Calculated properties

compound, space group, theory, result
strontium pyroniobate, C2/m, PET-OMAD-S (machine-learned potential), unit cell volume 386.5 Å³; number of atoms in the cell 22
PdGe2Se2S2, P2/m, r²SCAN+rVV10, conventional cell volume 162.8 Å³; number of formula units Z 1; volume per atom 23.25 Å³
La2ZrO5, C2/m, PBE, volume of the conventional unit cell (Z = 4) 531.8 Å³
Hf-Pt-Zn compound Hf4PtZn, Cmmm, BLYP, unit cell volume (Z = 2) 242.9 Å³
2H-niobium(IV) selenide, -, BEEF-vdW, cell volume 144.6 Å³; number of atoms in the cell 6
aluminum gallium arsenide (AlGaAs2), Cm, PET-OMat-S (machine-learned potential), unit cell volume 189.3 Å³; number of atoms in the cell 8
Hf2SeS, Imma, AM05, unit cell volume 290.7 Å³; number of formula units Z 4
yttrium disilicide, Fddd, r²SCAN, unit-cell volume (24 atoms) 460.0 Å³
CrRbH2F6, C2/c, r²SCAN+U+rVV10, unit-cell volume 523.2 Å³; number of atoms in the cell 40
FeSi-type rhenium monosilicide, -, r²SCAN+SOC, unit cell volume (8 atoms) 108.4 Å³
L12 Ir3Hf, -, PET-OMat-S (machine-learned potential), cell volume V (4 atoms) 62.35 Å³; volume per atom 15.59 Å³
lithium calcium hexafluoroaluminate, P42nm, HSE06, volume of the unit cell 216.0 Å³; number of formula units Z 2
La3ON2, Immm, r²SCAN, unit cell volume (12 atoms) 216.7 Å³; volume per atom 18.06 Å³
strontium tin bromide (Sr2SnBr8), C2/m, PBEsol, unit cell volume 721.2 Å³; number of formula units Z 2
calcium manganese oxide (CaMn2O8), P-3m1, optB88-vdW, unit cell volume (Z = 1) 158.7 Å³; volume per atom 14.43 Å³
tetradymite-type Sb2SeTe2, -, PBE+D3(BJ), "volume of the unit cell (hexagonal axes, 15 atoms) 445.2 Å³; volume per atom 29.68 Å³"
VFeP, F-43m, PET-OMat-S (machine-learned potential), cell volume V 151.5 Å³; number of formula units Z 4; volume per atom 12.62 Å³
Sr2Ca2Mg2P2BiSb, Cm, CAM-B3LYP+SOC, unit cell volume (20 atoms) 582.0 Å³; volume per atom 29.10 Å³
francium tin chloride (Fr2SnCl4), I4/mmm, r²SCAN, unit cell volume (14 atoms) 549.8 Å³; volume per atom 39.27 Å³
Nb-Fe-Ru compound Nb3FeRu2, Cmmm, r²SCAN, volume of the conventional unit cell 371.0 Å³; number of atoms in the cell 24; volume per atom 15.46 Å³
La2RhAu, P21/m, r²SCAN, cell volume V 207.9 Å³; number of atoms in the cell 8; volume per atom 25.99 Å³
magnesium iron titanium oxide (MgFeTi4O10), Amm2, r²SCAN+U, cell volume 368.3 Å³; number of formula units Z 2
Pt-Fe-Co compound PtFeCo6, Cmmm, HSE03, unit cell volume (16 atoms) 201.9 Å³; volume per atom 12.62 Å³
calcium palladium arsenide (Ca2Pd3As), R-3m, HSE06, unit cell volume (hexagonal axes) 341.6 Å³; number of atoms in the cell 18